baddeleyite-type titanium(IV) oxide (space group P21/c) by r²SCAN → mean phonon frequency (Ti) 316 cm-1, mean phonon frequency (O) 467 cm-1
LiTaRuSi (space group F-43m) by r²SCAN → energy above hull 0.0 meV/atom, cohesive energy 5.67 eV/atom, density 9.71 g/cm³, formation energy with spin-orbit coupling -0.542 eV/atom